| Compound | Symmetry | Functional | Formation energy [eV per atom] |
|---|---|---|---|
| Ga₂InMg₅ | No. 44 | r2SCAN | -0.09 |
| Au₂CoSc₃ | No. 123 | r2SCAN | -0.68 |